First-principles data

orthorhombic SrF2 in Pnma, No. 62 / the Wannier-Mott model (on r²SCAN's masses and permittivity) / Wannier-Mott exciton binding energy 1.010 eV / Wannier-Mott exciton radius 3.1 Å